With DFT (r2SCAN), we obtain for AuPt$_2$Ti (space group Pmmn, No. 59) a C11 of 349 GPa, a C12 of 134 GPa, a C13 of 173 GPa, a C22 of 391 GPa, a C23 of 154 GPa and a C33 of 352 GPa.
With r2SCAN+U, we obtain for AgO$_7$P$_2$V (space group P2$_1$/c, No. 14) a C11 of 180 GPa, a C12 of 71.0 GPa, a C13 of 76.9 GPa, a C22 of 111 GPa, a C23 of 68.6 GPa and a C33 of 165 GPa.
Calculations on ordered SrMg$_{0.5}$Zn$_{0.5}$Pd (space group Ibam, No. 72) with DFT (r2SCAN) yield a C11 of 65.2 GPa, a C12 of 34.2 GPa, a C13 of 28.0 GPa, a C22 of 46.2 GPa, a C23 of 34.2 GPa and a C33 of 65.0 GPa.
With DFT (r2SCAN), we obtain for Ba$_3$Cl$_3$F$_6$In (space group P6$_3$/m, No. 176) a C11 of 73.2 GPa, a C12 of 33.7 GPa, a C13 of 31.8 GPa, a C33 of 93.4 GPa and a C44 of 24.4 GPa.